Crystal, Symmetry, Theory, Result
tetragonal Rh1 Sb4 Sn1 Zr10, I422, DFT (r2SCAN), mean Bader basin volume (Zr) 17.6 Å³; mean Bader basin volume (Rh) 24.9 Å³; mean Bader basin volume (Sn) 25.6 Å³; mean Bader basin volume (Sb) 30.6 Å³
C8H6CdClN3O3S, P21, r2SCAN+rVV10, mean Bader basin volume (Cl) 30.9 Å³
W2Ni3Si Laves phase, -, DFT (r2SCAN), mean Bader basin volume (W) 14.5 Å³; mean Bader basin volume (Ni) 10.7 Å³; mean Bader basin volume (Si) 11.0 Å³
orthorhombic La7 Sb1 Se5, Cmcm, r2SCAN+rVV10, mean Bader basin volume (La) 25.8 Å³; mean Bader basin volume (Sb) 44.8 Å³; mean Bader basin volume (Se) 32.6 Å³